| formula | symmetry | method | result |
|---|---|---|---|
| SrPdCuP₂ | #119 | r2SCAN | ε2 at 0.5 eV excluding the intraband (Drude) term 9.6; ε2 at 0.75 eV excluding the intraband (Drude) term 7.8; ε2 at 1 eV excluding the intraband (Drude) term 4.9; ε2 at 1.25 eV excluding the intraband (Drude) term 5.9; ε2 at 1.5 eV excluding the intraband (Drude) term 14; ε2 at 2 eV excluding the intraband (Drude) term 14 |
| Ta4CuGaC2 | P-6m2 | r2SCAN | ε2 at 0.5 eV excluding the intraband (Drude) term 28; ε2 at 0.75 eV excluding the intraband (Drude) term 39; ε2 at 1 eV excluding the intraband (Drude) term 59; ε2 at 1.25 eV excluding the intraband (Drude) term 46; ε2 at 1.5 eV excluding the intraband (Drude) term 34; ε2 at 2 eV excluding the intraband (Drude) term 20 |
| BaC₆ | #194 | r2SCAN | ε2 at 0.5 eV excluding the intraband (Drude) term 28; ε2 at 0.75 eV excluding the intraband (Drude) term 8.5; ε2 at 1 eV excluding the intraband (Drude) term 4.1; ε2 at 1.25 eV excluding the intraband (Drude) term 2.2; ε2 at 1.5 eV excluding the intraband (Drude) term 1.2; ε2 at 2 eV excluding the intraband (Drude) term 1.6 |
| ordered Ta₀.₆Nb₀.₄ | #139 | r2SCAN | ε2 at 0.5 eV excluding the intraband (Drude) term 12; ε2 at 0.75 eV excluding the intraband (Drude) term 6.0; ε2 at 1 eV excluding the intraband (Drude) term 6.5; ε2 at 1.25 eV excluding the intraband (Drude) term 8.3; ε2 at 1.5 eV excluding the intraband (Drude) term 8.5; ε2 at 2 eV excluding the intraband (Drude) term 8.6 |
| V₄Mn₃Ni | #47 | r2SCAN | ε2 at 0.5 eV excluding the intraband (Drude) term 57; ε2 at 0.75 eV excluding the intraband (Drude) term 28; ε2 at 1 eV excluding the intraband (Drude) term 21; ε2 at 1.25 eV excluding the intraband (Drude) term 24; ε2 at 1.5 eV excluding the intraband (Drude) term 24; ε2 at 2 eV excluding the intraband (Drude) term 19 |
| BiCoPtO₆ | #163 | r2SCAN+U | ε2 at 0.5 eV excluding the intraband (Drude) term 23; ε2 at 0.75 eV excluding the intraband (Drude) term 23; ε2 at 1 eV excluding the intraband (Drude) term 18; ε2 at 1.25 eV excluding the intraband (Drude) term 11; ε2 at 1.5 eV excluding the intraband (Drude) term 7.7; ε2 at 2 eV excluding the intraband (Drude) term 2.7 |
| YMgNi | #12 | r2SCAN | ε2 at 0.5 eV excluding the intraband (Drude) term 73; ε2 at 0.75 eV excluding the intraband (Drude) term 47; ε2 at 1 eV excluding the intraband (Drude) term 35; ε2 at 1.25 eV excluding the intraband (Drude) term 29; ε2 at 1.5 eV excluding the intraband (Drude) term 23; ε2 at 2 eV excluding the intraband (Drude) term 14 |
| IrZn | #12 | r2SCAN | ε2 at 0.5 eV excluding the intraband (Drude) term 34; ε2 at 0.75 eV excluding the intraband (Drude) term 35; ε2 at 1 eV excluding the intraband (Drude) term 27; ε2 at 1.25 eV excluding the intraband (Drude) term 24; ε2 at 1.5 eV excluding the intraband (Drude) term 25; ε2 at 2 eV excluding the intraband (Drude) term 26 |
| Ba₂CaPd₄Bi₃ | #115 | r2SCAN+rVV10 | ε2 at 3 eV excluding the intraband (Drude) term 10; ε2 at 5 eV excluding the intraband (Drude) term 6.8 |
| Pd₃GaSn | #11 | r2SCAN | ε2 at 3 eV excluding the intraband (Drude) term 10; ε2 at 5 eV excluding the intraband (Drude) term 7.7 |
| CaPtCuGa2 | P4/nmm | r2SCAN | ε2 at 0.5 eV excluding the intraband (Drude) term 80; ε2 at 0.75 eV excluding the intraband (Drude) term 53; ε2 at 1 eV excluding the intraband (Drude) term 43; ε2 at 1.25 eV excluding the intraband (Drude) term 36; ε2 at 1.5 eV excluding the intraband (Drude) term 27; ε2 at 2 eV excluding the intraband (Drude) term 12 |
| LaTiTaIr₂ | #119 | r2SCAN | ε2 at 0.5 eV excluding the intraband (Drude) term 37; ε2 at 0.75 eV excluding the intraband (Drude) term 29; ε2 at 1 eV excluding the intraband (Drude) term 24; ε2 at 1.25 eV excluding the intraband (Drude) term 22; ε2 at 1.5 eV excluding the intraband (Drude) term 22; ε2 at 2 eV excluding the intraband (Drude) term 21 |
| Ca2Rh4CuSb3 | P-4m2 | r2SCAN | ε2 at 3 eV excluding the intraband (Drude) term 8.7; ε2 at 5 eV excluding the intraband (Drude) term 5.8 |
| Y₆IrAg₅ | #65 | r2SCAN | ε2 at 3 eV excluding the intraband (Drude) term 6.5; ε2 at 5 eV excluding the intraband (Drude) term 7.7 |
| Sr₂Ni₄Ga₃ | #64 | r2SCAN | ε2 at 0.5 eV excluding the intraband (Drude) term 86; ε2 at 0.75 eV excluding the intraband (Drude) term 56; ε2 at 1 eV excluding the intraband (Drude) term 34; ε2 at 1.25 eV excluding the intraband (Drude) term 26; ε2 at 1.5 eV excluding the intraband (Drude) term 23; ε2 at 2 eV excluding the intraband (Drude) term 16 |
| Hf₄Zn₂In₅ | #10 | r2SCAN | ε2 at 0.5 eV excluding the intraband (Drude) term 50; ε2 at 0.75 eV excluding the intraband (Drude) term 37; ε2 at 1 eV excluding the intraband (Drude) term 32; ε2 at 1.25 eV excluding the intraband (Drude) term 31; ε2 at 1.5 eV excluding the intraband (Drude) term 28; ε2 at 2 eV excluding the intraband (Drude) term 24 |
| Ti3Mo3B4 | Amm2 | r2SCAN | ε2 at 3 eV excluding the intraband (Drude) term 19; ε2 at 5 eV excluding the intraband (Drude) term 13 |
| TmPdAl | #62 | r2SCAN | ε2 at 0.5 eV excluding the intraband (Drude) term 48; ε2 at 0.75 eV excluding the intraband (Drude) term 37; ε2 at 1 eV excluding the intraband (Drude) term 36; ε2 at 1.25 eV excluding the intraband (Drude) term 36; ε2 at 1.5 eV excluding the intraband (Drude) term 29; ε2 at 2 eV excluding the intraband (Drude) term 18 |
| La₅AuGa₄Al₁₅ | #107 | r2SCAN | ε2 at 3 eV excluding the intraband (Drude) term 21; ε2 at 5 eV excluding the intraband (Drude) term 7.4 |
| CaAu₁₁In | #12 | r2SCAN | ε2 at 0.5 eV excluding the intraband (Drude) term 99; ε2 at 0.75 eV excluding the intraband (Drude) term 53; ε2 at 1 eV excluding the intraband (Drude) term 41; ε2 at 1.25 eV excluding the intraband (Drude) term 31; ε2 at 1.5 eV excluding the intraband (Drude) term 21; ε2 at 2 eV excluding the intraband (Drude) term 10 |
| Sc₄InGeN₂ | #187 | r2SCAN | ε2 at 0.5 eV excluding the intraband (Drude) term 26; ε2 at 0.75 eV excluding the intraband (Drude) term 18; ε2 at 1 eV excluding the intraband (Drude) term 29; ε2 at 1.25 eV excluding the intraband (Drude) term 38; ε2 at 1.5 eV excluding the intraband (Drude) term 19; ε2 at 2 eV excluding the intraband (Drude) term 12 |
| GaSnS2 | I4/mcm | r2SCAN | ε2 at 0.5 eV excluding the intraband (Drude) term 17; ε2 at 0.75 eV excluding the intraband (Drude) term 5.8; ε2 at 1 eV excluding the intraband (Drude) term 3.7; ε2 at 1.25 eV excluding the intraband (Drude) term 3.2; ε2 at 1.5 eV excluding the intraband (Drude) term 3.7; ε2 at 2 eV excluding the intraband (Drude) term 1.8 |
| Sr2CaPd4Sn3 | P-4m2 | r2SCAN | ε2 at 3 eV excluding the intraband (Drude) term 8.2; ε2 at 5 eV excluding the intraband (Drude) term 5.0 |
| PdTi₄S₈ | #166 | r2SCAN | ε2 at 0.5 eV excluding the intraband (Drude) term 23; ε2 at 0.75 eV excluding the intraband (Drude) term 18; ε2 at 1 eV excluding the intraband (Drude) term 11; ε2 at 1.25 eV excluding the intraband (Drude) term 11; ε2 at 1.5 eV excluding the intraband (Drude) term 13; ε2 at 2 eV excluding the intraband (Drude) term 9.0 |
| SrPdBi2 | P4/nmm | r2SCAN+rVV10 | ε2 at 0.5 eV excluding the intraband (Drude) term 72; ε2 at 0.75 eV excluding the intraband (Drude) term 44; ε2 at 1 eV excluding the intraband (Drude) term 17; ε2 at 1.25 eV excluding the intraband (Drude) term 14; ε2 at 1.5 eV excluding the intraband (Drude) term 9.1; ε2 at 2 eV excluding the intraband (Drude) term 6.6 |
| LaZn₉In₂ | #166 | r2SCAN | ε2 at 0.5 eV excluding the intraband (Drude) term 171; ε2 at 0.75 eV excluding the intraband (Drude) term 123; ε2 at 1 eV excluding the intraband (Drude) term 80; ε2 at 1.25 eV excluding the intraband (Drude) term 55; ε2 at 1.5 eV excluding the intraband (Drude) term 49; ε2 at 2 eV excluding the intraband (Drude) term 31 |
| cubic perovskite SrNbO₃ | #221 | r2SCAN | ε2 at 3 eV excluding the intraband (Drude) term 0.78; ε2 at 5 eV excluding the intraband (Drude) term 1.3 |
| ScMo₂ | #227 | r2SCAN | ε2 at 3 eV excluding the intraband (Drude) term 19; ε2 at 5 eV excluding the intraband (Drude) term 11 |
| Nb₆PtAl | #200 | r2SCAN | ε2 at 3 eV excluding the intraband (Drude) term 18; ε2 at 5 eV excluding the intraband (Drude) term 11 |
| Hf₆P₂N | #12 | r2SCAN | ε2 at 0.5 eV excluding the intraband (Drude) term 56; ε2 at 0.75 eV excluding the intraband (Drude) term 41; ε2 at 1 eV excluding the intraband (Drude) term 26; ε2 at 1.25 eV excluding the intraband (Drude) term 23; ε2 at 1.5 eV excluding the intraband (Drude) term 22; ε2 at 2 eV excluding the intraband (Drude) term 19 |
| YThPd2 | Amm2 | r2SCAN | ε2 at 3 eV excluding the intraband (Drude) term 10; ε2 at 5 eV excluding the intraband (Drude) term 9.9 |
| W₂Rh₃Ir₃ | #6 | r2SCAN | ε2 at 3 eV excluding the intraband (Drude) term 40; ε2 at 5 eV excluding the intraband (Drude) term 11 |